According to r²SCAN, Pt13Cu2Zn5 (P4/mmm) has a conventional cell volume of 288.0 Å³ and a number of atoms in the cell of 20.
According to r²SCAN+U+rVV10, rhombohedral Br8V3 (R-3m) has a unit cell volume (hexagonal axes) of 1762 Å³, a number of atoms in the cell of 66 and a volume per atom of 26.69 Å³.
According to r²SCAN, Li3RhB2C2 (R-3m) has a volume of the conventional unit cell (hexagonal axes, 24 atoms) of 216.5 Å³.
According to r²SCAN, AuSiP (P213) has a unit-cell volume (12 atoms) of 246.2 Å³.
At the r²SCAN level, RuRhNiCo (Cmm2) (remark: doubtful) shows a volume of the unit cell of 103.2 Å³ and a number of formula units Z of 2.
According to SevenNet-l3i5 (machine-learned potential), Al2SiSe (I-42d) has a volume of the conventional unit cell of 385.7 Å³ and a number of formula units Z of 4.
At the PET-OMAD-S (machine-learned potential) level, hexagonal Cl5Mg4P (P-62m) shows a cell volume V of 241.4 Å³ and a number of formula units Z of 1.
According to MACE-MPA-0 (machine-learned potential), CdSnGe2O7 (C2) has a conventional cell volume (Z = 2) of 294.6 Å³ and a volume per atom of 13.39 Å³.
According to PET-OMat-S (machine-learned potential), trigonal CN2NbW2 (P3m1) has a unit-cell volume of 64.40 Å³ and a number of atoms in the cell of 6.
At the PBE level, orthorhombic ordered In0.75Al0.25Sb0.25P0.75 (Pmm2) shows a cell volume of 217.6 Å³ and a number of atoms in the cell of 8.
According to Stillinger-Weber (force field), orthorhombic ordered Cd0.25Hg0.5Zn0.25Te0.25S0.75 (Amm2) has a unit cell volume (16 atoms) of 412.4 Å³.
At the r²SCAN level, NaBiHf2O6 (Imm2) shows a cell volume of 263.8 Å³ and a number of atoms in the cell of 20.
According to r²SCAN, cubic InScYZn (F-43m) has a unit cell volume (Z = 4) of 362.0 Å³.
According to r²SCAN, orthorhombic Al4Ge3 (Amm2) has a unit cell volume (Z = 22) of 2920 Å³.
At the r²SCAN level, trigonal SeTeV6 (P3) shows a cell volume V of 331.3 Å³, a number of formula units Z of 3 and a volume per atom of 13.81 Å³.
At the PBEsol level, In3Ga3Al2As8 (Pm) shows a cell volume V of 395.0 Å³, a number of formula units Z of 1 and a volume per atom of 24.69 Å³.